First-principles data

- rock salt cadmium sulfide in Fm-3m, Ru(Cd) defect, 1/27 substitution: PBEsol+DMFT largest paramagnetic-state d-shell local moment at long times 0.020 μ_B, largest instantaneous d-shell magnetic moment 1.149 μ_B
- Cu3Au-type Ni3Pt, (110) biaxial strain, ε = -2%: PBEsol+DMFT largest paramagnetic-state d-shell local moment at long times 0.311 μ_B, largest instantaneous d-shell magnetic moment 1.053 μ_B, quasiparticle mass renormalisation 1.940
- Ti8PbO9 in R3m, far pair: PBEsol+DMFT largest paramagnetic-state d-shell local moment at long times 0.127 μ_B, largest instantaneous d-shell magnetic moment 1.500 μ_B
- RhK2O2F in P-3m1: PBEsol+DMFT largest paramagnetic-state d-shell local moment at long times 0.000 μ_B, largest instantaneous d-shell magnetic moment 1.025 μ_B
- beta-molybdenum monoboride, (100) biaxial strain, ε = +1%: PBEsol+DMFT largest paramagnetic-state d-shell local moment at long times 0.074 μ_B, largest instantaneous d-shell magnetic moment 1.719 μ_B, quasiparticle mass renormalisation 1.088
- Ni3Fe8Mn in Pmmm, cell parameters taken from MnFe8Pd3: PBEsol+DMFT largest paramagnetic-state d-shell local moment at long times 3.528 μ_B, largest instantaneous d-shell magnetic moment 3.693 μ_B
- Al3Rh6Y2B in P-6m2: PBEsol+DMFT largest paramagnetic-state d-shell local moment at long times 0.000 μ_B, largest instantaneous d-shell magnetic moment 1.163 μ_B, quasiparticle mass renormalisation 1.060